First-principles data

We ran SevenNet-0 (machine-learned potential) on ThGe2 in I41/amd, #141 and found that its cell volume V is 278.8 Å³ and its number of atoms in the cell is 12.
We ran DFT (LDA) on PtIn2 in Fm-3m, #225 and found that its unit cell volume is 249.8 Å³, its number of formula units Z is 4 and its volume per atom is 20.82 Å³.